Calculated properties

Q: What does r²SCAN+D3(BJ) give for orthorhombic Na$_{2}$H$_{11}$PO$_{8}$ (space group No. 31) ([100] axis strained by +3%, remaining dimensions unchanged)?
A: The calculated bandgap energy is 5.9 eV.

In experiments on BaSnO3 (Pm-3m), the band gap is 3.1 eV (perovskite).
Q: What does r²SCAN0 give for cubic BaSnO3 (space group Pm-3m)?
A: The calculated bandgap energy is 4.1 eV.

Q: What does HSE06 give for scheelite CaWO$_{4}$?
A: The calculated bandgap energy is 5.6 eV.

Q: What does HSE06 give for monoclinic BeCdZnTe$_{2}$Se (space group No. 5)?
A: The calculated bandgap energy is 2.1 eV.

Q: What does HSE06 give for MoO2Cl2 (space group Fmm2)?
A: The calculated bandgap energy is 3.3 eV.

Task: estimate the r2SCAN result for cubic Si(CN$_{2}$)$_{2}$ (space group No. 224).
Answer: calculated bandgap energy 4.8 eV

Q: What does HSE06 give for trigonal BaCaZn$_{2}$Si$_{2}$ (space group No. 164)?
A: The calculated bandgap energy is 0.0 eV.

Task: estimate the HSE06 result for tetragonal YNi$_{2}$P$_{2}$ (space group No. 129).
Answer: calculated bandgap energy 0.0 eV